Calculated properties

Eu3ScPt4 [P4/mmm] / DFT (PBEsol) (remark: another spin order may be lower) / total magnetic moment per formula unit: 20.40 μB
NiPt4Co2Mn [No. 10] / DFT (PBEsol) (remark: another spin order may be lower) / net magnetic moment: 8.91 μB/formula unit
CrLa2MgO6 [No. 148] / r²SCAN+SOC (remark: another spin order may be lower) / total spin moment per formula unit: 2.0 μB
RaN2 [C2/c] / DFT (r2SCAN) / net magnetic moment: 0.00 μB per formula unit